Computed values

- BaMgTe2 in R-3m: GLLB-SC average electron effective mass 0.40 mₑ
- cubic HoRh(100)/orthorhombic Ca3Ti2O7(100) contact: r²SCAN+rVV10 with HSE06 band edges (remark: this method failed a lab check: a barrier's change between two metals on one substrate; 4f levels left out) Schottky barrier Φn 0.84 eV, Schottky barrier Φp 3.19 eV
- La3Ti2O7 in Fmmm: r²SCAN+U Bader partial charge averaged over La sites 1.97 e, Bader partial charge averaged over Ti sites 1.99 e, Bader partial charge averaged over O sites -1.41 e
- bilayer MnI2: r²SCAN+rVV10 interfacial work of separation 0.201 J m-2, shear stiffness Ks 8.84 GPa/nm, spacing between the closest atomic planes of the two layers 3.53 angstrom
- hexagonal FeInO3 in P63/mmc, start: r²SCAN: spin-polarised G₀W₀@r²SCAN (with r²SCAN+U's spin-orbit coupling added) G0W0 quasiparticle band gap including spin-orbit coupling (r2SCAN starting point) 2.38 eV, CBM exchange splitting Δex (G₀W₀/r²SCAN + SOC) 0.00 eV, spin-orbit-corrected offset of the lowest empty d level above EC in single-shot GW starting from r2SCAN 0.00 eV
- Hf2TiMnAl3 in P6mm: GGA-PBEsol lowest ω_opt(Γ) (< 0 if imaginary) 117.4 cm⁻¹
- La2Co2Ge2N in C2/m, (010) slab, 9.8 Å slab: LDA (remark: doubtful: it includes the strain energy of another functional's geometry) surface formation energy 1.65 J m-2
- InMoO4 in C2/c: r²SCAN+U bulk/shear modulus ratio 2.80, vl 6.02 km/s, S-wave velocity VS 2.96 km/s, vm 3.33 km/s, Debye temperature θD 439 K, κL,min 1.3 W/(m K)
- Ag2BeSnSe4 in I-4, N on Se's site, in the growth that favours it most: r²SCAN+rVV10 with HSE06 band edges defect formation energy ΔHD,q (q = 0, EF = EV) 3.44 eV, defect formation energy ΔHD,q (q = -1, EF = EV) 3.50 eV
- NiRh4Zn2Ge in P4/mmm: r²SCAN 4s orbital population per Ge atom (occupied states) 1.4, centroid of the occupied Ge 4s PDOS (EF = 0) -9.97 eV, 4p orbital population per Ge atom (occupied states) 2.9, centroid of the occupied Ge 4p PDOS (EF = 0) -4.85 eV
- RhGeTe3 in R-3, F on Te's site: r²SCAN+rVV10 with HSE06 band edges (remark: further charges may be stable) zero-phonon line for electron capture in charge state 0 0.30 eV, Franck–Condon shift for electron capture at charge 0 0.34 eV
- Ba3GaPu2O9 in P3: r²SCAN+U V/N 15.2 Å³ per atom
- Ca3Bi2Te6 in R-3m: HSE calculated energy gap 1.35 eV
- tetragonal CuBSe2(110) with a cubic YZn(110) overlayer: r²SCAN+rVV10 minimum atom–atom distance between film and substrate 2.12 angstrom, interface dipole (ID) -0.624 eV
- HfTa2B2C2 in P6_3/mmc: r²SCAN D_calc 13.16 g/cm^3, ΔE vs. competing phases -13 meV per atom, cohesive energy per atom 8.00 eV/atom, electronic DOS g(EF) 0.09 per eV per atom
- Cs2RbAsTe3 in C2/c, (001) slab: r²SCAN+rVV10 (remark: perhaps lowered by a distortion) surface formation energy 0.29 J m-2